DFT results

Crystal, Functional, Remark, Result
"GaAs, doped with 10^18.1 cm⁻³ Zn, grown at 1000 °C with anion share 0 and 10^−2 bar of hydrogen, annealed at 500 °C", VASP (PBEsol with hybrid band edges), -, log10 p (cm^-3) 18.05; EA − EV 0.0223 eV; log10 of the compensating charge density in e/cm³ 14.52; chemical-potential supersaturation -0.764 eV
"GaAs–GaP alloy (50% GaP) doped with Be to 10^19.3 cm⁻³, grown at 1000 °C, anion share 0.6 and a hydrogen partial pressure of 10^−1 bar, with a post-growth anneal at 550 °C", VASP (PBEsol), -, log10 p (cm^-3) 19.30; decimal logarithm of the solubility in atoms per cubic centimetre 20.68; chemical-potential supersaturation -0.698 eV
Zn-doped AlSb (10^18.7 cm⁻³) grown at 680 °C with an anion share of 0.5, our DFT code (r2SCAN), -, log10 p (cm^-3) 18.70; log10 of the compensating charge density in e/cm³ 12.58; chemical-potential supersaturation -0.640 eV
As-doped ZnTe (10^19.25 cm⁻³) grown at 1000 °C with an anion share of 0.35, HSE (33% exact exchange) defect energies in mass action, -, log10 p (cm^-3) 19.25; log10 of the compensating charge density in e/cm³ 16.7; chemical-potential supersaturation -0.186 eV
"CuGaO2:Na ([Na] = 10^16 cm⁻³, growth temperature 1100 °C, anion share 1, Cu share 1)", our DFT code (r2SCAN), -, log10 p (cm^-3) 20.16; log10 of the compensating charge density in e/cm³ 16.17; decimal logarithm of the solubility in atoms per cubic centimetre 20.49; chemical-potential supersaturation -1.24 eV
"CuI:Zn (15% CuBr, [Zn] = 10^19.5 cm⁻³, growth temperature 350 °C, anion share 0.66)", VASP (PBEsol with hybrid band edges), -, log10 p (cm^-3) 18.77; EA − EV 0.163 eV
"WS2–MoS2 alloy (20% MoS2) doped with Ta to 10^20.56 cm⁻³, grown at 1100 °C, anion share 0.6 and a hydrogen partial pressure of 10^−4 bar, with a post-growth anneal at 675 °C", our DFT code (r2SCAN), "hydrogen from H2 or its compound with the anion, whichever gives it the lower chemical potential", log10 p (cm^-3) 20.56; chemical-potential supersaturation -0.203 eV
Nb-doped MoS2 (10^19.42 cm⁻³) grown at 1100 °C with an anion share of 1, VASP (PBEsol with hybrid band edges), -, log10 p (cm^-3) 18.22; EA − EV 0.177 eV; decimal logarithm of the solubility in atoms per cubic centimetre 20.48; chemical-potential supersaturation -0.697 eV
"CdTe, doped with 10^18 cm⁻³ As, grown at 900 °C with anion share 0.25", our DFT code (r2SCAN), -, log10 p (cm^-3) 17.90; log10 of the compensating charge density in e/cm³ 14.98; chemical-potential supersaturation -0.861 eV
"ZnSe, doped with 10^16.12 cm⁻³ Li, grown at 1000 °C with anion share 0.9", VASP (PBEsol with hybrid band edges), -, log10 p (cm^-3) 16.33; log10 of the compensating charge density in e/cm³ 15.34; chemical-potential supersaturation -1.21 eV
Nb-doped WSe2 (10^20.7 cm⁻³) grown at 1100 °C with an anion share of 0.6, our DFT code (r2SCAN), -, log10 p (cm^-3) 20.70; EA − EV 0.0823 eV; chemical-potential supersaturation -0.265 eV
boron-doped silicon grown at 1200 °C with a dopant concentration of 10^19.4 cm⁻³, our DFT code (r2SCAN), -, log10 p (cm^-3) 19.40; EA − EV 0.0274 eV; chemical-potential supersaturation -0.300 eV
"4H-SiC, doped with 10^20.4 cm⁻³ Al, grown at 2200 °C with anion share 1", VASP (PBEsol), -, log10 p (cm^-3) 20.40; EA − EV 0.160 eV; decimal logarithm of the solubility in atoms per cubic centimetre 20.70; chemical-potential supersaturation -0.298 eV
"Ge, doped with 10^19.91 cm⁻³ Ga, grown at 760 °C with 10^−1 bar of hydrogen, annealed at 300 °C", VASP (PBEsol with hybrid band edges), -, log10 p (cm^-3) 19.91; EA − EV 0.00817 eV; log10 of the compensating charge density in e/cm³ 12.33; chemical-potential supersaturation -0.393 eV
"diamond (C), doped with 10^20.38 cm⁻³ B and 10^19 cm⁻³ N, grown at 1700 °C with 10^−3 bar of hydrogen, annealed at 575 °C", VASP (PBEsol with hybrid band edges), "hydrogen from H2 or its compound with the anion, whichever gives it the lower chemical potential", log10 p (cm^-3) 19.07; decimal logarithm of the solubility in atoms per cubic centimetre 16.64; chemical-potential supersaturation 0.464 eV
"(Cd, N)-codoped GaAs (10^19.3 and 10^18.1 cm⁻³, respectively) grown at 720 °C with anion share 0 under a hydrogen partial pressure of 10^−1 bar and post-annealed at 550 °C", VASP (PBEsol), -, log10 p (cm^-3) 19.30; log10 of the compensating charge density in e/cm³ 12.72; chemical-potential supersaturation 0.675 eV
"SnS doped to 10^18 cm⁻³ with sodium, grown at 685 °C in 10^−2.5 bar of hydrogen with the anion chemical potential a fraction 1 of the way from the anion-poor to the anion-rich limit, and subsequently annealed at 275 °C", our DFT code (r2SCAN), "hydrogen from H2 or its compound with the anion, whichever gives it the lower chemical potential", log10 p (cm^-3) 20.39; EA − EV 0.00141 eV; log10 of the compensating charge density in e/cm³ 14.92; chemical-potential supersaturation -0.651 eV
"WS2 doped to 10^20.5 cm⁻³ with niobium, grown at 1100 °C in 10^0 bar of hydrogen with the anion chemical potential a fraction 0.5 of the way from the anion-poor to the anion-rich limit, and subsequently annealed at 800 °C", VASP (PBEsol with hybrid band edges), "hydrogen from H2 or its compound with the anion, whichever gives it the lower chemical potential", log10 p (cm^-3) 20.50; EA − EV 0.186 eV; decimal logarithm of the solubility in atoms per cubic centimetre 20.40; chemical-potential supersaturation 0.131 eV
"SnS, doped with 10^17 cm⁻³ Ag, grown at 300 °C with anion share 1", VASP (PBEsol with hybrid band edges), -, log10 p (cm^-3) 18.30; chemical-potential supersaturation -0.167 eV
Be-doped BAs (10^19.75 cm⁻³) grown at 900 °C with an anion share of 1, our DFT code (r2SCAN), -, log10 p (cm^-3) 19.75; chemical-potential supersaturation 0.111 eV
"GaAs, doped with 10^19.4 cm⁻³ Be, grown at 750 °C with anion share 0.5 and 10^−1 bar of hydrogen, annealed at 400 °C", HSE (33% exact exchange) defect energies in mass action, -, log10 p (cm^-3) 19.40; chemical-potential supersaturation -0.202 eV
Cd-doped InSe (10^17.6 cm⁻³) grown at 650 °C with an anion share of 0.85, HSE06 defect energies in mass action, -, log10 p (cm^-3) 16.93; decimal logarithm of the solubility in atoms per cubic centimetre 17.26; chemical-potential supersaturation 0.0977 eV
"BAs–BP alloy (15% BP) doped with Be to 10^18.65 cm⁻³, grown at 900 °C, anion share 0.5 and a hydrogen partial pressure of 10^−2 bar, with a post-growth anneal at 900 °C", our DFT code (r2SCAN), -, log10 p (cm^-3) 18.58; EA − EV 0.0503 eV; decimal logarithm of the solubility in atoms per cubic centimetre 19.40; chemical-potential supersaturation -0.341 eV
"GaAs:Mg (45% GaP, [Mg] = 10^18.2 cm⁻³, growth temperature 1000 °C, anion share 0.5)", VASP (PBEsol with hybrid band edges), -, log10 p (cm^-3) 18.12; log10 of the compensating charge density in e/cm³ 15.34; decimal logarithm of the solubility in atoms per cubic centimetre 18.81; chemical-potential supersaturation -0.305 eV
"SiGe alloy (Ge content: 45%, B concentration: 10^19.87/cm³, growth: 900 °C in 10^0 bar hydrogen, post-growth anneal: 625 °C)", "HSE (25% exact exchange in Si, 33% in Ge) defect energies in mass action", -, log10 p (cm^-3) 19.87; chemical-potential supersaturation 0.505 eV
Zn-doped GaAs (10^18.05 cm⁻³) grown at 600 °C with an anion share of 0.7, HSE (33% exact exchange) defect energies in mass action, -, log10 p (cm^-3) 17.97; decimal logarithm of the solubility in atoms per cubic centimetre 19.68; chemical-potential supersaturation -0.584 eV
"SnSe doped to 10^18.5 cm⁻³ with sodium, grown at 300 °C in 10^−2 bar of hydrogen with the anion chemical potential a fraction 1 of the way from the anion-poor to the anion-rich limit, and subsequently annealed at 250 °C", our DFT code (r2SCAN), -, log10 p (cm^-3) 19.38; decimal logarithm of the solubility in atoms per cubic centimetre 19.93; chemical-potential supersaturation -0.251 eV
Nb-doped MoTe2 (10^18.5 cm⁻³) grown at 650 °C with an anion share of 0.3, VASP (PBEsol with hybrid band edges), -, log10 p (cm^-3) 18.11; chemical-potential supersaturation -0.779 eV
"CuInSe2 with 30% CuGaSe2, doped with 10^20.4 cm⁻³ Zn, grown at 900 °C with anion share 1 and copper share 1", VASP (PBEsol with hybrid band edges), -, log10 p (cm^-3) 18.20; chemical-potential supersaturation -0.366 eV
GaAs doped to 10^16.4 cm⁻³ with carbon and heat-treated at 400 °C following growth at 500 °C in 10^−1 bar of hydrogen with the anion chemical potential a fraction 0.2 of the way from the anion-poor to the anion-rich limit, VASP (PBEsol), -, log10 p (cm^-3) 16.60; decimal logarithm of the solubility in atoms per cubic centimetre 10.78; chemical-potential supersaturation 0.864 eV
P-doped ZnTe (10^16.65 cm⁻³) grown at 800 °C with an anion share of 0.2, our DFT code (r2SCAN), -, log10 p (cm^-3) 17.47; EA − EV 0.0447 eV; chemical-potential supersaturation -1.35 eV
"MoSe2–MoS2 alloy (30% MoS2) doped with Nb to 10^19.5 cm⁻³, grown at 900 °C, anion share 0.75 and a hydrogen partial pressure of 10^−4 bar, with a post-growth anneal at 550 °C", VASP (PBEsol with hybrid band edges), "hydrogen from H2 or its compound with the anion, whichever gives it the lower chemical potential", log10 p (cm^-3) 18.45; EA − EV 0.156 eV; chemical-potential supersaturation -0.588 eV